First-principles data

According to r2SCAN with HSE06 band edges, calcium-site terbium in β-Ca3Al2N4 (site multiplicity 4, Wyckoff letter e, coordinates 0 0.1 0.25) (remark: further charges may be stable) has a number of unpaired electrons outside 4f shells in charge state +1 of 0.00 and a number of unpaired electrons outside 4f shells in charge state 0 of 1.
According to the study of a defect (r2SCAN, against HSE06's band edges), sulfur-site bismuth in HgCd4S5 (space group R3m) has a defect formation enthalpy at mid-gap E_F under the growth conditions most favourable to the defect of 2.07 eV.
According to r2SCAN, a Schottky pair in MgS (rock-salt) (remark: not checked against measurements) has a formation energy with the defects far apart and fully ionised of 3.97 eV.
At the HSE06 level, K2AgPa2Se6 (space group C2/c) shows a calculated smallest direct gap of 1.11 eV.
At the r2SCAN+rVV10+SOC level, aluminum-site tin in GaAlNP (space group P-4m2) (sublattice concentration 1/8) shows a DOS within ~0.4 eV of E_F of 0.064 states/eV per atom.
According to HSE06, BaIr4Se8 (space group C2/m) has a calculated smallest direct gap of 1.61 eV, a calculated band gap with SOC of 1.43 eV and a calculated lowest direct bandgap including spin-orbit interaction of 1.57 eV.
According to r2SCAN, the (100) surface of IrSiSe (space group P21/c) (ending in Se over Ir) has a γ_surf of 0.77 J m-2.
At the HSE06 level, half-Heusler HfNiSi shows a calculated VBM–CBM gap of 0.89 eV.
According to r2SCAN, Rh2GeSb (space group Pmn2_1) has a Rh 4d partial density of states at the Fermi level per eV per Rh atom of 0.16, a Ge 4s partial density of states at the Fermi level per eV per Ge atom of 0.019, a Ge 4p partial density of states at the Fermi level per eV per Ge atom of 0.11, a Sb 5s partial density of states at the Fermi level per eV per Sb atom of 0.021 and a Sb 5p partial density of states at the Fermi level per eV per Sb atom of 0.12.
According to r2SCAN, Pd3S (space group Cmcm) has a total magnetic moment per atom of 0.00 μB/atom.
According to r2SCAN, Pt5AlSb (space group P4/mmm) has an imaginary part of the dielectric constant due to interband transitions at 0.5 eV of 38, an imaginary part of the dielectric constant due to interband transitions at 0.75 eV of 41, an imaginary part of the dielectric constant due to interband transitions at 1 eV of 40, an imaginary part of the dielectric constant due to interband transitions at 1.25 eV of 45, an imaginary part of the dielectric constant due to interband transitions at 1.5 eV of 65 and an imaginary part of the dielectric constant due to interband transitions at 2 eV of 36.
At the r2SCAN level, Sr3MgSb2O9 (space group P-3m1) shows a mean Bader atomic volume of strontium of 16.2 Å³, a mean Bader atomic volume of magnesium of 4.4 Å³, a mean Bader atomic volume of antimony of 8.5 Å³ and a mean Bader atomic volume of oxygen of 13.4 Å³.
At the r2SCAN+rVV10 level, Li4InGa3Te8 (space group P-4) shows a formation energy per atom of -0.72 eV per atom.
According to r2SCAN, Dy5AsS5 (010) (space group C2/m) has a vacuum work function of 2.89 eV.
At the r2SCAN level, KAl(SeO4)2 (space group P-3) shows an energy separation ΔE to the next valence band of 0.00 eV.
According to HSE06, MnV3O9 (space group C2/c) has a calculated smallest direct gap of 2.66 eV.
According to r2SCAN+SOC, NaScRuH6 (space group F-43m) has a V/N of 8.5 Å³/atom.
At the r2SCAN level, V4C2AsS (space group P-6m2) shows a V 3d partial density of states at the Fermi level per eV per V atom of 0.99, a C 2p partial density of states at the Fermi level per eV per C atom of 0.063, an As 4s partial density of states at the Fermi level per eV per As atom of 0.015, an As 4p partial density of states at the Fermi level per eV per As atom of 0.18 and a S 3p partial density of states at the Fermi level per eV per S atom of 0.12.
At the r2SCAN level, Tb3OsO7 (space group Cmcm) (remark: 4f levels left out) shows a ΔE_hull of 0.0 meV per atom, a mass per unit volume of 9.11 g/cm³, a total mag. moment w/o 4f contribution of 0.00 μB per formula unit and an E_form (SOC) of -3.056 eV per atom.
At the HSE06 level, Sr3NiFe2O9 (space group P-3m1) shows a calculated band gap in one spin channel of 2.41 eV.
According to r2SCAN with HSE06 band edges, an aluminum vacancy in Ga7AlP8 (space group F-43m) (remark: further charges may be stable) has a ZPL (e⁻ capture at q = -1) of 1.21 eV, a reorganisation energy λ for electron capture by a centre of charge -1 of 0.17 eV, a ⟨ħω⟩ (e⁻ capture, initial q = -1) of 21 meV, a lower limit of the Huang-Rhys parameter for electron capture at q = -1 of 8.1, a classical activation energy for non-radiative electron capture by a centre of charge -1 of 1.53 eV and a PL peak position for radiative electron capture by the -1 charge state of 1.03 eV.
According to r2SCAN, beta-SrSi2 has a width of the energy range where the principal components of Re ε differ in sign of 0.00 eV and a mean imaginary part of the interband dielectric function from 800 to 2500 nm of 32.
At the r2SCAN with HSE06 band edges level, the silicon self-interstitial in parawollastonite (CaSiO3) shows a ZPL (e⁻ capture at q = +4) of 3.77 eV, a reorganisation energy λ for electron capture by a centre of charge +4 of 1.94 eV, a ⟨ħω⟩ (e⁻ capture, initial q = +4) of 37 meV, a lower limit of the Huang-Rhys parameter for electron capture at q = +4 of 53.2, a classical activation energy for non-radiative electron capture by a centre of charge +4 of 0.43 eV and a PL peak position for radiative electron capture by the +4 charge state of 1.83 eV.
According to r2SCAN, AlPuF6 (space group Fm-3m) has an electron DOS mass m_de of 27 m_e, a conduction band effective density of states N_c at room temperature of 3.5e+21 per cm³, an energy of the next same-spin conduction band above the lowest conduction band of 0.00 eV, a ΔE from CBM to opposite-spin CBM of 1.71 eV, a density of states effective mass of holes of 38 m_e and an effective DOS N_v (T = 300 K) of 5.9e+21 per cm³.
At the PBEsol level, the (21-30) surface of Hf3TaWSi3N (space group P-31m) shows a γ_surf of 2.51 J m-2.
At the r2SCAN level, SrNi2Cu4 (space group I4/mmm) shows a Sr 4d partial density of states at the Fermi level per eV per Sr atom of 0.41, a Ni 3d partial density of states at the Fermi level per eV per Ni atom of 1.03 and a Cu 3d partial density of states at the Fermi level per eV per Cu atom of 0.11.
At the r2SCAN+rVV10 level, C7H13InO2 (space group P-1) shows a calculated VBM–CBM gap of 3.07 eV.
According to r2SCAN+rVV10 with HSE06 band edges, H vacancy in C2H10N2O6P2Zn2 (space group P21/c) (site 4e at 0.14 0.58 0.93) (remark: further charges may be stable) has a photoluminescence linewidth at room temperature for recombination of a conduction-band electron with the defect in charge state +1 of 1.14 eV.
According to HSE06, a bismuth vacancy in Bi4GeTe7 (space group P-3m1) (Wyckoff position 2d (1/3, 2/3, 0.15)) has a (-3/+1) CTL above the VBM of 0.28 eV and a (-3/+1) CTL below the CBM of 0.67 eV.
According to HLE17, MoReS4 (space group P-6m2) has a total magnetic moment per atom of 0.15 μB/atom.
According to r2SCAN + SOC, electrons in the conduction band of Cu2SiO3 (space group Imm2) (remark: The undoped crystal's own electrons and holes change the coefficient by 10 μV/K or more up to 10¹⁸ per cm³ at 900 K, and the second set's often at heavier doping and lower temperature too. Those values hang on the gap, and on giving electrons and holes the same relaxation time. r2SCAN usually makes a gap too narrow. HSE06 gives these bands a gap of 2.34 eV) has a Seebeck coefficient at 900 K and a carrier concentration of 1e+18 cm⁻³ of -483 μV K⁻¹, a Seebeck coefficient at 900 K and a carrier concentration of 1e+19 cm⁻³ of -378 μV K⁻¹, a Seebeck coefficient at 900 K and a carrier concentration of 1e+20 cm⁻³ of -193 μV K⁻¹ and a Seebeck coefficient at 900 K and a carrier concentration of 1e+21 cm⁻³ of -62 μV K⁻¹.
According to r2SCAN+rVV10 shifted to the HSE06 gap, Tl2CdSnTe4 (space group I-42m) has a n(0) of 3.42, an ε_inf of 11.7, an optical constant n at 589 nm of 4.32, a zero-frequency electronic birefringence Δn(0) of 0.162, a birefringence value (Δn) at λ = 589 nm of 1.011 and an E_onset (direct absorption, α = 1/μm) of 1.40 eV.